Simulation summary

crystal & symmetry & method & remark & M_tot per f.u. [Bohr magnetons] \\
\hline
O3-type NaFeO2 & - & PBEsol & not the ground state; doubtful: the run may have ended in a false, metastable or unconverged electronic or spin state & 4.72 \\
Ba3 Mn2 O6 Sr1 & Cc & PBE+U & - & 0.00 \\